{"formula": "LiAlP2S6", "sg": "C2/c", "xc": "r²SCAN", "phonon-induced slope of Eg(T) at 300 K without thermal expansion [meV/K]": -0.63, "fixed-lattice el-ph contribution to ΔEg(ZPR) [meV]": -246, "phonon-induced band gap shift at 300 K (fixed lattice, including zero-point motion) [meV]": -351}